Simulation summary

According to r²SCAN, CrY3S6 in Pnnm (at a temperature of 600 K) has a lattice thermal conductivity (kL) of 1.6 W m⁻¹ K⁻¹, a monoisotopic lattice thermal conductivity of 1.6 W m⁻¹ K⁻¹, a lattice thermal conductivity at a grain size of 100 nm of 1.4 W m⁻¹ K⁻¹, a lattice thermal diffusivity αL of 0.80 mm²/s, a constant-volume volumetric heat capacity ρc_v of 2.02 MJ/(m³ K) and a heat-capacity-weighted anharmonic linewidth (% of frequency) of 3.0.

At the HSE level, a (11-20) slab of VCrRbCl6 (thickness ≈ 9 Å, Br substituted for the outermost Cl) shows a maximum spin magnetic moment on a single atom of 3.326 μ_B.

At the optB86b-vdW level, NbTa5C3 in P31m shows a formation enthalpy of -0.63 eV/atom.

At the r²SCAN level, ZrHf2O in Cc shows a volume per atom of 17.4 Å³ per atom.

According to r2SCAN+rVV10, ScSbTe3 in R3m (temperature: 300) has a κL along c at 300 K (r2SCAN-BTE) of 1.29 W m⁻¹ K⁻¹.

According to HSE06+SOC, GaAs0.1875P0.625Sb0.1875/Al0.4375Ga0.5625P0.625Sb0.375 on GaAs(001) has a VBM of the first layer relative to the second layer of -0.109 eV, a calculated bandgap of the first layer of 1.591 eV and a calculated bandgap of the second layer of 1.441 eV.

According to HSE, Dy2Be2GeO7 in P-421m (remark: 4f levels left out) has a calculated bandgap energy of 6.34 eV.

At the LC-ωPBE level, ScKSSe in R3m shows a calculated Eg (direct) of 8.418 eV.